Computed values

formula & symmetry & method & remark & result \\
\hline
Hf$_{5}$N$_{4}$Te$_{3}$ & P-6m2 & r2SCAN & - & conventional cell volume (Z = 1) 210.4 Å³ \\
Zr$_{5}$Si$_{3}$ & I4/mcm & r2SCAN & - & conventional cell volume 607.7 Å³; number of formula units Z 4 \\
DyAlO3 & Imma & r2SCAN & - & conventional cell volume (20 atoms) 201.4 Å³; volume per atom 10.07 Å³ \\
MgZnIn$_{4}$O$_{8}$ & F-43m & SevenNet-0 (machine-learned potential) & - & conventional cell volume 743.3 Å³; number of atoms in the cell 56 \\
Au2AsPO8 & P-4 & vdW-DF & - & conventional cell volume (Z = 1) 166.5 Å³ \\
Ta$_{4}$Fe$_{4}$Bi$_{3}$Sb & P-43m & r2SCAN & - & conventional cell volume 217.0 Å³; number of atoms in the cell 12 \\
CuCdGaS$_{3}$ & Cm & r2SCAN & - & conventional cell volume 247.9 Å³; number of atoms in the cell 12 \\
filled skutterudite LaOs4P12 & Im-3 & r2SCAN & - & conventional cell volume (34 atoms) 533.5 Å³ \\
Nb4Ru8LiIn3 & Pm-3m & PET-MAD-S 1.6 (machine-learned potential) & - & conventional cell volume (Z = 1) 248.8 Å³; volume per atom 15.55 Å³ \\
Cd$_{4}$Se$_{2}$STe & Cm & LDA & - & conventional cell volume 450.2 Å³; number of atoms in the cell 16 \\
MgZrZnSn & Pmmm & r2SCAN+D3(BJ)-ATM & - & conventional cell volume (4 atoms) 77.21 Å³ \\
delafossite CoPdO2 & R-3m & LDA & - & conventional cell volume (hexagonal axes) 117.2 Å³; number of formula units Z 3 \\
CaRuP & P4/nmm & r2SCAN & - & conventional cell volume (6 atoms) 110.8 Å³ \\
TiRh$_{2}$Cu & P4/mmm & r2SCAN & - & conventional cell volume (Z = 1) 54.28 Å³; volume per atom 13.57 Å³ \\
ZrVSi$_{4}$ & P2 & r2SCAN & - & conventional cell volume (18 atoms) 262.5 Å³ \\
PtGe$_{4}$S$_{2}$Se$_{3}$ & R3m & HSE06 & - & conventional cell volume (hexagonal axes, 30 atoms) 602.8 Å³ \\
CsEuMgSe$_{3}$ & Cmcm & r2SCAN+rVV10 & - & conventional cell volume 773.3 Å³; number of formula units Z 4; volume per atom 32.22 Å³ \\
CoRhAs$_{2}$ & Pmn2$_{1}$ & vdW-DF3-opt2 & - & conventional cell volume 117.2 Å³; number of formula units Z 2; volume per atom 14.65 Å³ \\
HoCrO$_{4}$F & C2/m & r2SCAN & - & conventional cell volume (28 atoms) 410.8 Å³ \\
Na2LiSbTe4 & I-4 & r2SCAN & doubtful: it relaxed to a cell whose proportions differ from the given one's by over 8% & conventional cell volume (16 atoms) 558.9 Å³ \\
SnPb2S3 & Immm & PBEsol & - & conventional cell volume (12 atoms) 299.9 Å³ \\
PbTaNO2 & P4mm & WC & - & conventional cell volume 67.50 Å³; number of formula units Z 1; volume per atom 13.50 Å³ \\
IrCu & R-3m & PBEsol & - & conventional cell volume (hexagonal axes, 6 atoms) 77.81 Å³ \\
Sc$_{2}$AlN$_{3}$ & I4/mmm & PBE & - & conventional cell volume 128.1 Å³; number of atoms in the cell 12; volume per atom 10.67 Å³ \\
Fe$_{3}$CoNi$_{2}$B$_{6}$ & Amm2 & MACE-MPA-0 (machine-learned potential) & - & conventional cell volume (Z = 2) 187.6 Å³ \\
lithium nickel oxide & P4/mmm & PBEsol & - & conventional cell volume (4 atoms) 30.79 Å³ \\
Sr$_{2}$Zr$_{2}$TeSe$_{5}$ & Amm2 & MACE-MPA-0 (machine-learned potential) & - & conventional cell volume 610.4 Å³; number of formula units Z 2 \\
KCoZnH$_{6}$ & P312 & r2SCAN & - & conventional cell volume (9 atoms) 95.94 Å³ \\
Sc3Al2GaN6 & Pmm2 & PBEsol & - & conventional cell volume 120.3 Å³; number of atoms in the cell 12; volume per atom 10.02 Å³ \\
La2FeN3 & Immm & r2SCAN+rVV10 & - & conventional cell volume (12 atoms) 177.5 Å³; volume per atom 14.79 Å³ \\
SbBPAs & Pmm2 & rev-vdW-DF2 & - & conventional cell volume 86.68 Å³; number of formula units Z 1 \\
Sc6TeSe3 & P21/m & r2SCAN & - & conventional cell volume 447.4 Å³; number of atoms in the cell 20 \\